Calculated properties

formula; space group; method; remark; formation energy [eV per atom]
Sc3MgRu2; P4/mmm, No. 123; r2SCAN meta-GGA; -; -0.49
V5Cr3; P4/mmm, No. 123; r2SCAN meta-GGA; -; 0.02
La5Si3; P63/mcm, No. 193; r2SCAN meta-GGA; -; -0.65
SrSc2; I4/mmm, No. 139; r2SCAN meta-GGA; -; 0.26
InFBrI; R3m, No. 160; SevenNet-l3i5+D3(BJ) (machine-learned potential); -; -1.28
Pt2AuSi4; R-3m, No. 166; r2SCAN meta-GGA; -; -0.35
MgAuAg3; Cmcm, No. 63; r2SCAN meta-GGA; -; -0.21
BaPt2Ga; R-3m, No. 166; r2SCAN meta-GGA; -; -0.85
GaSb3Se3Te3; Pm, No. 6; DFT-LDA; doubtful: it includes the strain energy of another functional's geometry; -0.17
NiAu5Zn6; Immm; r2SCAN meta-GGA; -; -0.20
Bi3AuO6; P2/m, No. 10; r2SCAN meta-GGA; -; -1.02
NaZn4P3; R-3m, No. 166; r2SCAN meta-GGA; -; -0.39
Ca2Mg3Cu2; C2/m; r2SCAN meta-GGA; -; -0.11
Ti4Si2CN; P-3m1, No. 164; DFT-LDA; doubtful: it includes the strain energy of another functional's geometry; -1.27
CeAcN2I; P21/m; r²SCAN+rVV10; -; -1.74
gallium antimonate; I41md, No. 109; r2SCAN meta-GGA; -; -1.78
Ba2AuAg3Pb4; P-4m2, No. 115; revTPSS; doubtful: it includes the strain energy of another functional's geometry; -0.27
ThHfGe2C12; P3m1, No. 156; DFT (PBEsol); -; 0.93
CaPd2PSi; I4mm; DFT-LDA; doubtful: it includes the strain energy of another functional's geometry; -0.92
Pb3SnSeTe2S; Fmm2; DFT (PBEsol); -; -0.41
V5As3; Pnma, No. 62; r2SCAN meta-GGA; -; -0.57
Mg3Rh; P63/mmc, No. 194; r2SCAN meta-GGA; -; -0.32
CrPoI; F-43m; r²SCAN+rVV10; -; -0.42
ordered LiHf0.5Ti0.5IrSn; P-4m2, No. 115; r2SCAN meta-GGA; -; -0.78
ordered SrPt2In1.5Ga0.5; P-4m2, No. 115; r2SCAN meta-GGA; -; -0.80
Cs3LaF6; C2/m, No. 12; r2SCAN meta-GGA; -; -3.51
ZrHf2Se; Cmcm, No. 63; r²SCAN+SOC; -; -0.70
ZrMoN2; P4/mmm, No. 123; MACE-MPA-0 (machine-learned potential); -; -0.97
ordered AlSI0.5Br0.5; Cm, No. 8; r²SCAN+D3(BJ); -; -1.27
Hg3BeSTe3; R3m, No. 160; MACE-MPA-0 (machine-learned potential); -; -0.15
Rb2CoMnBr6; P-1, No. 2; r²SCAN+U+rVV10; -; -1.38
PbInSe2Br; P21/m; r²SCAN+rVV10; -; -0.72